DFT-r2SCAN run on Sr2Fe(CN)2 in Ibam finished: effective mass of electrons along the crystallographic a axis = 0.98 mₑ, electron m* (∥ c) = 4.3 mₑ, electron effective mass m_e* along the b direction = 6.2 mₑ
r2SCAN+rVV10 with HSE06 band edges run on BaCa5Te6 in C2/m, substitutional gadolinium on the calcium site, site 4h at 0 0.16 0.5 (remark: further charges may be stable; 4f levels left out) finished: charge-state transition level (+1/0) under the CBM = 0.04 eV
DFT-HSE06 run on Ti6PtGa in Pm-3 finished: calculated band-gap energy = 0.00 eV
DFT-HSE06 run on K3B3O4(OH)4·2H2O in Cmc21 finished: ion-clamped dielectric constant = 2.27, refr. index = 1.51, refractive index anisotropy (Δn) = 0.044, reflectivity below the band gap = 0.041, high-frequency polarizability α_∞ = 16.9 Å³ per formula unit
r2SCAN with HSE06 band edges run on La2O2Se in P-3m1, substitutional vanadium on the lanthanum site, in the growth that favours it most finished: formation energy (charge 0, Fermi level at VBM) = 1.75 eV, formation energy (charge -1, Fermi level at VBM) = 3.95 eV, formation energy (charge -2, Fermi level at VBM) = 6.96 eV
r2SCAN+rVV10 run on K6HBr5 in C2/m finished: number of 3p electrons per potassium atom in filled states = 6.0, normalized first moment of the occupied K 3p projected density of states about the VBM = -12.81 eV, number of 1s electrons per hydrogen atom in filled states = 1.6, normalized first moment of the occupied H 1s projected density of states about the VBM = -0.03 eV, number of 4p electrons per bromine atom in filled states = 5.8, normalized first moment of the occupied Br 4p projected density of states about the VBM = -1.89 eV
WC run on RbVI6 in C2/m finished: D(E) averaged from about 0.2 eV below to about 0.2 eV above E_F = 0.853 states/eV per atom, spin polarisation of the electronic states near the Fermi level = 57.10 %, maximum local spin moment = 1.184 Bohr magnetons
Boltzmann equation in the hybrid HSE06 run on BaMgO2 in P3121 finished: coherence fraction κ_C/κ_L at 300 K (HSE06, BTE) = 10.64 %, lattice thermal conductivity anisotropy ratio κ_max/κ_min at 300 K (BTE, HSE06) = 1.03, smallest eigenvalue of the HSE06 κ_l tensor at 300 K = 3.91 W/mK, mean frequency-normalised phonon linewidth at 300 K from HSE06 Boltzmann transport = 2.55 %, direction-averaged lattice thermal conductivity κ_lat at 300 K from the HSE06 phonon BTE = 3.95 W/mK